Task: estimate the r2SCAN + SOC result for La2MgFe2 (Cmmm).
Answer: Mg orbital moment for magnetization along the b axis 0.004 μ_B and orbital moment μL of Mg for spins parallel to the c axis 0.001 μ_B

Task: estimate the r2SCAN result for BiIrTe (P2_13).
Answer: bulk-to-shear modulus ratio 1.61, longitudinal acoustic velocity 4.21 km s⁻¹, transverse wave speed cT 2.45 km s⁻¹, average sound speed v_avg 2.72 km s⁻¹, Debye temperature 282 K and lower limit of lattice thermal conductivity 0.62 W m-1 K-1

Q: What does HSE06 give for Ta on Zn's site in zinc-blende ZnSe (F-43m) (remark: further charges may be stable)?
A: The zero-phonon line for electron capture in charge state +2 is 1.53 eV, the Franck–Condon shift for electron capture at charge +2 is 0.28 eV, the average phonon energy for electron capture in charge state +2 is 24 meV, the Huang–Rhys factor S (lower bound, electron capture, q = +2) is 11.5, the classical barrier for electron capture by multiphonon emission at a center of charge +2 is 1.39 eV and the emission peak energy for radiative electron capture in charge state +2 is 1.25 eV.

Q: What does HSE06 give for Na5PuO6 (C2/m)?
A: The calculated Eg^dir is 3.47 eV.

Task: estimate the r2SCAN result for Ca8IrIn2 (C2/m).
Answer: electron occupation of the 5d subshell per iridium atom 8.8, DOS-weighted average of E − EF over occupied Ir 5d states -1.90 eV, electron occupation of the 5s subshell per indium atom 1.7, DOS-weighted average of E − EF over occupied In 5s states -5.20 eV, electron occupation of the 5p subshell per indium atom 3.8 and DOS-weighted average of E − EF over occupied In 5p states -1.12 eV

Q: What does r2SCAN give for L12 TaRh3?
A: The 400–700 nm absorption cross section per volume of a sphere in water in the small-particle limit is 6.3 μm²/μm³ and the 700–1350 nm absorption cross section per volume of a sphere in water in the small-particle limit is 3.7 μm²/μm³.

Task: estimate the r2SCAN + SOC result for holes in CaSn2O5 (P-1).
Answer: thermoelectric power at 300 K and a carrier density of 1e+18 cm⁻³ 743 μV/K, thermoelectric power at 300 K and a carrier density of 1e+19 cm⁻³ 544 μV/K, thermoelectric power at 300 K and a carrier density of 1e+20 cm⁻³ 348 μV/K and thermoelectric power at 300 K and a carrier density of 1e+21 cm⁻³ 164 μV/K

Task: estimate the r2SCAN+rVV10 result for Y2NBrCl2 (C2/m).
Answer: density-of-states mass of conduction electrons 2.5 mₑ, effective density of states for electrons at T = 300 K 9.8e+19 cm⁻³, energy of the next conduction band above the lowest one 1.18 eV, effective mass of holes 2.8 mₑ, density of states effective mass of holes 7.6 mₑ and effective density of states for holes at T = 300 K 5.2e+20 cm⁻³

Task: estimate the r2SCAN+rVV10 result for the Fm-3m PrH2(111)/Fm-3m AgCl(111) interface.
Answer: smallest cross-interface atomic separation 1.85 Å and interface dipole potential step ΔV -1.47 eV

Task: estimate the r2SCAN result for GaIn4P2As3 (R3m).
Answer: calculated bandgap 0.30 eV

Task: estimate the r2SCAN result for RbKTe (P4/nmm) (remark: doubtful).
Answer: directional harmonic mean hole mass ⟨1/mh*⟩⁻¹ 1.472 mₑ

Q: What does r2SCAN give for CaZr3O (Cmcm)?
A: The bulk elastic modulus is 65 GPa.

Task: estimate the r2SCAN result for Ba2MgS2Cl2 (I4/mmm).
Answer: density ρ 3.702 g/cm³, mean nearest-neighbour distance 2.771 Å, cell parameter a 4.942 Å, lattice parameter c 15.94 Å and average first-shell bond length around the Cl site 2.843 Å

Task: estimate the r2SCAN + SOC result for C14H12O6S3 (C2/c).
Answer: valence-band spin splitting 0.00 meV, valence-band spin-splitting coefficient α 0.00 eV Å, CB spin splitting 0.00 meV and spin-splitting coefficient α for conduction electrons 0.00 eV Å

Task: estimate the r2SCAN result for Ti5Mn4Ir (P4/mmm).
Answer: mean atomic volume 13.8 Å^3/atom

Task: estimate the r2SCAN+rVV10 shifted to the HSE06 gap result for Na4BaCl6 (Cmcm).
Answer: a-axis refractive index at 589 nm 1.67, index of refraction for b-polarized light (589 nm) 1.66 and refractive index n in the crystallographic c direction at λ = 589 nm 1.65

Q: What does r2SCAN give for LaCuHf2N4 (Cmcm) (600 K)?
A: The 50% quantile of the κL-weighted phonon frequency distribution is 69 cm-1 and the 90% quantile of the κL-weighted phonon frequency distribution is 230 cm-1.

Task: estimate the optB88-vdW result for LuB2C2 (P4/mbm) (on the lattice of YB2C2).
Answer: N(E) within ~0.2 eV of EF 0.179 states/eV per atom

Task: estimate the r2SCAN with HSE06 band edges result for Cl on O's site in fergusonite YNbO4 (C2/c) (site 8f at 0.16 0.29 0.66, in the growth that favours it most) (remark: further charges may be stable).
Answer: midgap formation energy 1.26 eV

Task: estimate the r2SCAN result for BaSrEuBiO6 (P-1).
Answer: mean atoms-in-molecules (AIM) charge on Ba 1.57 e, mean atoms-in-molecules (AIM) charge on Sr 1.64 e, mean atoms-in-molecules (AIM) charge on Eu 2.06 e, mean atoms-in-molecules (AIM) charge on Bi 2.57 e and mean atoms-in-molecules (AIM) charge on O -1.31 e

Q: What does MACE-MPA-0 (machine-learned potential) give for TiV2W (Immm)?
A: The formation energy per atom is 0.00 eV per atom.

Task: estimate the r2SCAN result for PrZnGe(10-14) (P6_3/mmc) (remark: on (10−14), with the saddle 0.09 eV below the gas).
Answer: Ea(NH3(g) dissociative adsorption, r2SCAN) 0.00 eV

Task: estimate the B3LYP result for K2AgVS4 (Fddd).
Answer: calculated bandgap 2.73 eV

Task: estimate the r2SCAN result for LaScMgIn (F-43m).
Answer: absorptive part of the interband relative permittivity at 0.5 eV 9.0, absorptive part of the interband relative permittivity at 0.75 eV 44, absorptive part of the interband relative permittivity at 1 eV 37, absorptive part of the interband relative permittivity at 1.25 eV 26, absorptive part of the interband relative permittivity at 1.5 eV 26 and absorptive part of the interband relative permittivity at 2 eV 23

Q: What does r2SCAN+rVV10 give for SrPtBi (Pnma)?
A: The absorptive part of the interband relative permittivity at 0.5 eV is 19, the absorptive part of the interband relative permittivity at 0.75 eV is 18, the absorptive part of the interband relative permittivity at 1 eV is 16, the absorptive part of the interband relative permittivity at 1.25 eV is 15, the absorptive part of the interband relative permittivity at 1.5 eV is 17 and the absorptive part of the interband relative permittivity at 2 eV is 12.

Q: What does HSE06 give for Co2Fe3Ti(PO4)6 (R3)?
A: The calculated bandgap is 1.43 eV.

Task: estimate the PBEsol result for MnRhAsO (Pmmn) (parallel spins).
Answer: mean atomic volume 17.0 Å^3/atom

Task: estimate the r2SCAN result for a nanosheet of SnGeS3 (strained +2% along both in-plane axes).
Answer: conduction band minimum below the vacuum level 3.71 eV

Q: What does r2SCAN give for Y6SnP2Se3 (C2/m)?
A: The bulk elastic modulus is 76 GPa.

Q: What does r2SCAN give for Fe4Al3 (I4/mmm)?
A: The mean atomic volume is 12.7 Å^3/atom.

Q: What does r2SCAN give for Ni5Si3 (C2/c)?
A: The absorptive part of the interband relative permittivity at 3 eV is 8.2 and the absorptive part of the interband relative permittivity at 5 eV is 11.

Task: estimate the HSE06 result for Na5Co2S5 (I4mm).
Answer: calculated bandgap 0.00 eV